According to r2SCAN meta-GGA, trigonal Al2 Au2 Mg1 Sc1 [P-3m1, trigonal] has an energy above hull of 26 meV/atom, a cohesive energy of 3.94 eV/atom, a states at Fermi level of 0.37 per eV per atom, an unenhanced Sommerfeld coefficient of 5.22 mJ/(mol K²), a density of 8.05 g/cm³ and a formation energy with spin-orbit coupling of -0.678 eV/atom.
At the r2SCAN meta-GGA level, hexagonal Cd2 Hg1 Mg6 [P-62m, hexagonal] shows an energy above hull of 0.0 meV/atom, a cohesive energy of 1.57 eV/atom, a states at Fermi level of 0.28 per eV per atom, an unenhanced Sommerfeld coefficient of 5.85 mJ/(mol K²), a density of 4.94 g/cm³ and a formation energy with spin-orbit coupling of -0.157 eV/atom.